Q: What does r²SCAN+rVV10 with HSE06 band edges give for the BiOCl (001)/RbYS₂ (112̄0) heterojunction?
A: The band offset VBM(film) − VBM(substrate) is -2.57 eV and the band offset CBM(film) − CBM(substrate) is -2.43 eV.

Task: estimate the r²SCAN+rVV10 result for a-Ta₀.₅₃La₀.₂₁Si₀.₁₈Ti₀.₀₈O₂.₁₆ (remark: a learned potential made the glass).
Answer: k_min(300 K) in the Cahill-Pohl model 0.74 W m⁻¹ K⁻¹, Cahill–Pohl κ_min in the high-temperature limit 0.80 W m⁻¹ K⁻¹, speed of sound (longitudinal) 4.05 km s⁻¹ and transverse sound speed cT 2.18 km s⁻¹